First-principles data

Gd2CaO4 (space group Fd-3m)
functional: DFT-r2SCAN
stabilisation energy of spiral magnetic order with respect to the lowest-energy collinear order: 0.0 meV per magnetic atom
angle away from parallel or antiparallel alignment for the spiral's nearest rotating spins: 0.00 deg
spin rotation per unit length along the spiral propagation direction: 0 ° per nm

MnSrO2 (space group Cmc21)
functional: DFT-r2SCAN
stabilisation energy of spiral magnetic order with respect to the lowest-energy collinear order: 2.3 meV per magnetic atom
spin rotation per unit length along the spiral propagation direction: 478 ° per nm
spin-spiral wavelength λ: 8 angstrom
angle away from parallel or antiparallel alignment for the spiral's nearest rotating spins: 25 deg

FeAlRh2O6 (space group Cm)
functional: r2SCAN+U
stabilisation energy of spiral magnetic order with respect to the lowest-energy collinear order: 0.0 meV per magnetic atom
angle away from parallel or antiparallel alignment for the spiral's nearest rotating spins: 0.00 deg
spin rotation per unit length along the spiral propagation direction: 0 ° per nm

gallium iron oxide (space group C2/m)
functional: r2SCAN+U
stabilisation energy of spiral magnetic order with respect to the lowest-energy collinear order: 8.4 meV per magnetic atom
spin rotation per unit length along the spiral propagation direction: 300 ° per nm
spin-spiral wavelength λ: 12 angstrom
angle away from parallel or antiparallel alignment for the spiral's nearest rotating spins: 88 deg